Simulation summary

At the r²SCAN level, orthorhombic Ca$_2$LiKF$_6$ (Pmc2$_1$, No. 26) shows a total spin moment of 0.00 μB per formula unit.
At the r²SCAN level, monoclinic Ni$_3$Pd$_3$FeMn (C2/m, No. 12) (remark: another spin order may be lower) shows a magnetic moment of 10.38 μB per formula unit.
At the r²SCAN level, monoclinic FeAs$_4$ (C2/m, No. 12) shows a total magnetization of 0.00 μB per formula unit.
At the HSE03 level, rutile vanadium dioxide shows a net moment of 1.00 μB/formula unit.
According to r²SCAN, RePN3 (C2/c) has a total magnetic moment of 0.00 μB per formula unit.
At the r2SCAN+rVV10 level, skutterudite Os$_4$CeP$_{12}$ (remark: in its own antiferromagnetic order) shows a net moment of 0.00 μB/formula unit.
At the r²SCAN level, orthorhombic lithium metagermanate (Li$_2$GeO$_3$) (Aem2, No. 39) shows a total magnetic moment per formula unit of 0.00 μB.
At the r²SCAN level, monoclinic ZnPtPr$_2$ (P2$_1$/m, No. 11) (remark: 4f moments left out) shows a total spin moment per formula unit of 0.00 μB.